Simulation summary

Compound & Space group & Functional & Result \\
\hline
tetragonal Ba2 Ge1 O4 & I4/mmm & PBEsol+D3 & cell volume V (Z = 2) 205.4 Å³ \\
cubic Au1 Mo1 Zr2 & Fm-3m & r²SCAN-L & unit cell volume 308.3 Å³; number of atoms in the cell 16 \\
La2Cu2Au3 & C2/m & r2SCAN meta-GGA & volume of the conventional unit cell 292.4 Å³; number of atoms in the cell 14 \\
Hf3ZrO8 & Cmmm & MACE-MPA-0 (machine-learned potential) & volume of the unit cell (24 atoms) 264.5 Å³ \\